Computed values

Hg2LuGd [No. 123]
functional: DFT (r2SCAN)
Drude plasma frequency: 3.79 eV
√⟨v_F²⟩: 4.18 ×10⁵ m/s
electrical resistivity times electron MFP: 16.5 ×10⁻¹⁶ Ω m²
plasma frequency along the direction where it is lowest: 2.42 eV
largest principal plasma frequency: 4.32 eV
resistivity scaling figure of merit ρλ for the best axis: 13.0 ×10⁻¹⁶ Ω m²

Sc2BC2 [No. 139]
functional: DFT (r2SCAN)
Drude plasma frequency: 3.91 eV
√⟨v_F²⟩: 4.48 ×10⁵ m/s
electrical resistivity times electron MFP: 15.6 ×10⁻¹⁶ Ω m²
plasma frequency along the direction where it is lowest: 2.94 eV
largest principal plasma frequency: 5.34 eV
resistivity scaling figure of merit ρλ for the best axis: 10.5 ×10⁻¹⁶ Ω m²

CuBiBa2O6 [No. 139]
functional: DFT (r2SCAN)
Drude plasma frequency: 0.43 eV
√⟨v_F²⟩: 1.53 ×10⁵ m/s
electrical resistivity times electron MFP: 476 ×10⁻¹⁶ Ω m²
plasma frequency along the direction where it is lowest: 0.33 eV
largest principal plasma frequency: 0.58 eV
resistivity scaling figure of merit ρλ for the best axis: 347 ×10⁻¹⁶ Ω m²

Sn3Pd7 [No. 12]
functional: DFT (r2SCAN)
Drude plasma frequency: 4.72 eV
√⟨v_F²⟩: 5.49 ×10⁵ m/s
electrical resistivity times electron MFP: 13.4 ×10⁻¹⁶ Ω m²
plasma frequency along the direction where it is lowest: 4.01 eV
largest principal plasma frequency: 5.45 eV
resistivity scaling figure of merit ρλ for the best axis: 11.1 ×10⁻¹⁶ Ω m²

NbZr3Sb [No. 12]
functional: DFT (r2SCAN)
Drude plasma frequency: 2.54 eV
√⟨v_F²⟩: 2.33 ×10⁵ m/s
electrical resistivity times electron MFP: 19.1 ×10⁻¹⁶ Ω m²
plasma frequency along the direction where it is lowest: 1.97 eV
largest principal plasma frequency: 3.21 eV
resistivity scaling figure of merit ρλ for the best axis: 13.1 ×10⁻¹⁶ Ω m²

Cs3Sc2ThTe6 [C2/m]
functional: r²SCAN+rVV10
Drude plasma frequency: 1.75 eV
√⟨v_F²⟩: 3.00 ×10⁵ m/s
electrical resistivity times electron MFP: 50.9 ×10⁻¹⁶ Ω m²
plasma frequency along the direction where it is lowest: 1.17 eV
largest principal plasma frequency: 1.99 eV
resistivity scaling figure of merit ρλ for the best axis: 40.4 ×10⁻¹⁶ Ω m²

Cu4IrZr [No. 216]
functional: DFT (r2SCAN)
Drude plasma frequency: 3.50 eV
√⟨v_F²⟩: 2.72 ×10⁵ m/s
electrical resistivity times electron MFP: 11.7 ×10⁻¹⁶ Ω m²

GaCo2Hf2 [No. 71]
functional: DFT (r2SCAN)
Drude plasma frequency: 3.87 eV
√⟨v_F²⟩: 3.98 ×10⁵ m/s
electrical resistivity times electron MFP: 14.4 ×10⁻¹⁶ Ω m²
plasma frequency along the direction where it is lowest: 2.77 eV
largest principal plasma frequency: 4.60 eV
resistivity scaling figure of merit ρλ for the best axis: 10.7 ×10⁻¹⁶ Ω m²